1. Pd5AuIn3 (P63/mcm): DFT (r2SCAN) ΔE_hull 32 meV per atom, crystal binding energy relative to isolated atoms 3.96 eV/atom, DOS at E_F 0.33 per eV per atom, unenhanced Sommerfeld coefficient γ 7.11 mJ/(mol K²), density ρ 11.66 g/cm³, spin-orbit-corrected formation energy per atom -0.505 eV/atom
2. iron tantalum fluoride FeTa2F12 (P-1): r2SCAN+U+rVV10 Cv (T = 50 K) 81 J/(mol K), Cv (T = 100 K) 166 J/(mol K), Cv (T = 200 K) 260 J/(mol K), Cv (T = 298 K) 306 J/(mol K), Cv (T = 600 K) 352 J/(mol K), Cv (T = 1000 K) 366 J/(mol K)
3. Er3O2F5 (Pnma): DFT (r2SCAN) entropy of lattice vibrations at 50 K 17 J/(mol K), entropy of lattice vibrations at 100 K 63 J/(mol K), entropy of lattice vibrations at 200 K 158 J/(mol K), entropy of lattice vibrations at 298 K 236 J/(mol K), entropy of lattice vibrations at 600 K 393 J/(mol K), entropy of lattice vibrations at 1000 K 517 J/(mol K)
4. barium manganese ruthenium phosphide BaMnRuP2 (I-4m2): DFT (r2SCAN) ΔE_hull 109 meV per atom, crystal binding energy relative to isolated atoms 4.62 eV/atom, DOS at E_F 0.42 per eV per atom, unenhanced Sommerfeld coefficient γ 4.90 mJ/(mol K²), density ρ 5.99 g/cm³